Crystal; Space group; Method; Remark; Result
Ba1 Cl6 Pd1; R-3m, No. 166; rev-vdW-DF2; -; "unit cell volume (hexagonal axes) 606.8 Å³; number of atoms in the cell 24; volume per atom 25.28 Å³"
LaPtZn4; Pmma; r2SCAN; -; "unit cell volume 226.8 Å³; number of formula units Z 2; volume per atom 18.90 Å³"
Cl4 I2 Np1 Rb2; C2/m, No. 12; r²SCAN+rVV10; -; "unit cell volume 641.9 Å³; number of atoms in the cell 18"
Ag1 Co2 Sn1; Fm-3m, No. 225; LAK; "not the ground state; doubtful: the cell isn't fully relaxed"; "unit cell volume 272.6 Å³; number of atoms in the cell 16; volume per atom 17.04 Å³"
ordered Ga0.8Al0.2As; Cm, No. 8; PET-OMat-S (machine-learned potential); -; "unit cell volume (20 atoms) 475.2 Å³; volume per atom 23.76 Å³"
Al2 Ge1 Se6 Zn1; Cc, No. 9; r²SCAN+rVV10; -; unit cell volume (40 atoms) 1068 Å³
Ir1 Nb1 Ru1 Zn1; F-43m, No. 216; r2SCAN; -; unit cell volume (Z = 4) 234.7 Å³
Co3 Ir1 Sc4; P4/mmm, No. 123; PBEsol; -; "unit cell volume 119.9 Å³; number of atoms in the cell 8"